Computed values

Nb₂O₂Br₃Cl in P1, #1 was studied in an independent-particle absorption spectrum (r²SCAN+D4, shifted to HSE06's gap) (remark: by direct transitions alone, 0.29 eV above the indirect gap), where its optical absorption edge taken at α = 1 μm⁻¹ equals 2.10 eV.